the yttrium scandium oxide YScO3 [P63cm] was studied in DFT-r2SCAN, where its static dielectric constant equals 15.1. Experiment gives YScO3 (amorphous) a static permittivity of 17 (film).
Within DFT-r2SCAN, the praseodymium cobalt phosphide PrCo3P2 [Pmmn] is found to have a mean Bader charge (Pr) of 1.51 e, a mean Bader charge (Co) of 0.05 e and a mean Bader charge (P) of -0.83 e.
Within DFT-r2SCAN, Ba2Pt3SnO12 [Cm] is found to have a volume of 14.3 Å³/atom.
Rh2ZnAl [P4/mmm] was studied in DFT-r2SCAN, where its states at the Fermi level per eV per atom of its element (Rh 4d) equals 0.37, its states at the Fermi level per eV per atom of its element (Zn 3d) equals 0.013 and its states at the Fermi level per eV per atom of its element (Al 3p) equals 0.13.
Within DFT-r2SCAN, Ti6Rh2Al [C2/m] is found to have a formation energy of -0.48 eV/atom.
Within r2SCAN+rVV10, Pnma NdBO3(011) on P63/mmc MoS2(0001) is found to have a work of separation of 0.463 J/m², a shortest distance across of 3.16 Å and an interface dipole of -0.261 eV.
Within DFT-HSE06, the S 2p3/2 core level of stannite SnZnAg2S4 is found to have a binding energy from the valence band top of 160.84 eV.
Within DFT-HSE06, the barium zinc nitride BaZn2N2 [Pnma] is found to have a calculated least direct gap of 1.81 eV and a calculated band gap with spin-orbit coupling of 1.81 eV.
intermetallic MoRh2Pt [Ama2] was studied in DFT-r2SCAN, where its states at the Fermi level per eV per atom of its element (Mo 4d) equals 0.81, its states at the Fermi level per eV per atom of its element (Rh 4d) equals 0.95 and its states at the Fermi level per eV per atom of its element (Pt 5d) equals 0.59.
Within DFT-PBEsol, Hf2Co [I4/mcm] (on the lattice of Ta2Co) is found to have a bulk modulus of 228 GPa.
An antimony-on-tellurium substitution in yttrium copper telluride YCuTe2 [P3m1] (1c site (2/3, 1/3, 0.28)) was studied in r2SCAN+rVV10 with HSE06 band edges, where its transition level above valence band (0/-1) equals 0.02 eV and its transition level below conduction band (0/-1) equals 1.10 eV.
Within r2SCAN+U and HSE06, epsilon-Fe2O3 (remark: signs depend on the cell's orientation) is found to have a piezoelectric stress coefficient (e15) of -0.47 C/m², a piezoelectric stress coefficient (e24) of -0.22 C/m², a piezoelectric stress coefficient (e31) of -0.09 C/m², a piezoelectric stress coefficient (e32) of 0.29 C/m² and a piezoelectric stress coefficient (e33) of -0.68 C/m².